First-principles data

PBEsol predicts that TiZrSi₂O₈ (Immm, no. 71) has a lowest optical phonon at the zone centre (negative if imaginary) of 36.71 cm⁻¹, a mean linear thermal expansion coefficient at 300 K of 4.804 10⁻⁶/K, a mean Grüneisen parameter at 300 K of 1.207, a heat capacity at constant pressure at 300 K of 207.6 J/(mol K) and an entropy at 298.15 K of 165.4 J/(mol K).

r2SCAN+rVV10 gives CdAg₂P₂S₆ (C2/c, no. 15) an isochoric heat capacity (50 K) of 79 J/(mol K), an isochoric heat capacity (100 K) of 144 J/(mol K), an isochoric heat capacity (200 K) of 211 J/(mol K), an isochoric heat capacity (298 K) of 239 J/(mol K), an isochoric heat capacity (600 K) of 264 J/(mol K) and an isochoric heat capacity (1000 K) of 271 J/(mol K).